{"compound": "tetragonal Ta₂Se(001) grown on monoclinic In₂Ge₂O₇(010)", "method": "r2SCAN+rVV10", "shortest interatomic distance across the interface [Å]": 2.82, "interface dipole Δ [eV]": -1.03}
{"compound": "cubic Ir(111) grown on hexagonal BeO(0001)A", "method": "r2SCAN+rVV10", "shortest interatomic distance across the interface [Å]": 2.43, "interface dipole Δ [eV]": 2.06}
{"compound": "Pm-3m HoHg(110) on R-3m CdCN2(01-12)", "method": "r2SCAN+rVV10", "shortest interatomic distance across the interface [Å]": 2.29, "interface dipole Δ [eV]": 0.41}
{"compound": "Heusler Co₂MnSn(110) grown on orthorhombic Zn₂SnO₄(010) [spinel (110)]", "method": "r2SCAN+rVV10", "shortest interatomic distance across the interface [Å]": 1.94, "interface dipole Δ [eV]": -0.08}
{"compound": "hexagonal C(0001) grown on cubic Rb₂S(111)", "method": "r2SCAN+rVV10", "shortest interatomic distance across the interface [Å]": 3.23, "interface dipole Δ [eV]": 1.56}
{"compound": "cubic VN(100) grown on orthorhombic CsS(101)", "method": "r2SCAN+rVV10", "shortest interatomic distance across the interface [Å]": 2.58, "interface dipole Δ [eV]": 3.03}
{"compound": "bcc Na(100) grown on rock-salt KF(100)", "method": "r2SCAN+rVV10", "shortest interatomic distance across the interface [Å]": 2.38, "interface dipole Δ [eV]": 2.26}
{"compound": "I41/amd Sn(100) on F-43m GaN(110)", "method": "r2SCAN+rVV10", "shortest interatomic distance across the interface [Å]": 2.25, "interface dipole Δ [eV]": -0.325}
{"compound": "cubic TbHg(110) grown on tetragonal K₂HgO₂(110)", "method": "r2SCAN+rVV10", "shortest interatomic distance across the interface [Å]": 2.06, "interface dipole Δ [eV]": 1.73}
{"compound": "I41md NbAs(001) on I-42d SiO2(001)", "method": "r2SCAN+rVV10", "shortest interatomic distance across the interface [Å]": 2.17}
{"compound": "trigonal GaPO₄(0001) grown on trigonal CaMg₂Bi₂(0001)", "method": "r2SCAN+rVV10", "shortest interatomic distance across the interface [Å]": 1.95, "interface dipole Δ [eV]": 1.88}
{"compound": "P63/mmc Dy(10-11) on F-43m BN(110)", "method": "r2SCAN+rVV10", "shortest interatomic distance across the interface [Å]": 2.31, "interface dipole Δ [eV]": -1.51}
{"compound": "monoclinic Ni₃Sn₄(100) grown on orthorhombic BaCO₃(001)", "method": "r2SCAN+rVV10", "shortest interatomic distance across the interface [Å]": 1.98}
{"compound": "fluorite-type NiSi₂(110) grown on cubic KMgF₃(100)", "method": "r2SCAN+rVV10", "shortest interatomic distance across the interface [Å]": 2.87, "interface dipole Δ [eV]": 0.359}
{"compound": "cubic Bi₄Si₃O₁₂(100) grown on tetragonal CaMoO₄(001)", "method": "r2SCAN+rVV10", "shortest interatomic distance across the interface [Å]": 2.18}
{"compound": "α-Ga(100) grown on cubic Xe(111)", "method": "r2SCAN+rVV10", "shortest interatomic distance across the interface [Å]": 4.17, "interface dipole Δ [eV]": 0.21}
{"compound": "cubic TiN(100) grown on cubic ScNiSb(100)", "method": "r2SCAN+rVV10", "shortest interatomic distance across the interface [Å]": 1.82, "interface dipole Δ [eV]": -0.78}
{"compound": "CrB-type NiB(010) grown on hexagonal CdS(101̄0)", "method": "r2SCAN+rVV10", "shortest interatomic distance across the interface [Å]": 2.31, "interface dipole Δ [eV]": 0.0245}
{"compound": "Fd-3m ZnGa2O4(100) on C2/c Li3TaO4(001)", "method": "r2SCAN+rVV10", "shortest interatomic distance across the interface [Å]": 1.86, "interface dipole Δ [eV]": 0.453}
{"compound": "tetragonal W₅Si₃(100) grown on monoclinic ZnWO₄(010)", "method": "r2SCAN+rVV10", "shortest interatomic distance across the interface [Å]": 2.01, "interface dipole Δ [eV]": 0.18}
{"compound": "orthorhombic BaPd(010) grown on rhombohedral SrCN₂(011̄2)", "method": "r2SCAN+rVV10", "shortest interatomic distance across the interface [Å]": 2.85, "interface dipole Δ [eV]": 0.594}
{"compound": "AlB2-type ThNi₂(101̄0) grown on stannite Cu₂CdSnTe₄(001)", "method": "r2SCAN+rVV10", "shortest interatomic distance across the interface [Å]": 2.42, "interface dipole Δ [eV]": -0.01}
{"compound": "SiO₂(100) [P4₁2₁2] grown on orthorhombic BaTiO₃(010)", "method": "r2SCAN+rVV10", "shortest interatomic distance across the interface [Å]": 1.60}
{"compound": "orthorhombic FeB(110) grown on defect chalcopyrite ZnAl₂Te₄(100)", "method": "r2SCAN+rVV10", "shortest interatomic distance across the interface [Å]": 2.11, "interface dipole Δ [eV]": -0.20}
{"compound": "SiO₂(110) [I4̄2d] grown on tetragonal Sm₂O₂Te(101)", "method": "r2SCAN+rVV10", "shortest interatomic distance across the interface [Å]": 1.64}
{"compound": "L12 Ni₃Si(110) grown on orthorhombic SrCaSn(100)", "method": "r2SCAN+rVV10", "shortest interatomic distance across the interface [Å]": 2.59, "interface dipole Δ [eV]": 2.46}
{"compound": "fcc Al(110) grown on zinc-blende BeTe(110)", "method": "r2SCAN+rVV10", "shortest interatomic distance across the interface [Å]": 2.48, "interface dipole Δ [eV]": -0.229}
{"compound": "CsCl-type ThTe(100) grown on tetragonal WO₃(001)", "method": "r2SCAN+rVV10", "shortest interatomic distance across the interface [Å]": 2.32, "interface dipole Δ [eV]": -1.92}
{"compound": "tetragonal ZnGeP₂(100) grown on cubic ZnS(100), lattice match 2", "method": "r2SCAN+rVV10", "shortest interatomic distance across the interface [Å]": 2.25}
{"compound": "fcc Ag(111) grown on tetragonal Zr₃GeO₈(001), lattice match 2", "method": "r2SCAN+rVV10", "shortest interatomic distance across the interface [Å]": 2.40, "interface dipole Δ [eV]": 0.128}
{"compound": "F-43m NbRuSb(110) on Pn-3m Cu2O(110)", "method": "r2SCAN+rVV10", "shortest interatomic distance across the interface [Å]": 2.08}
{"compound": "tetragonal TaP(001) grown on cubic ZnS(100)", "method": "r2SCAN+rVV10", "shortest interatomic distance across the interface [Å]": 2.37}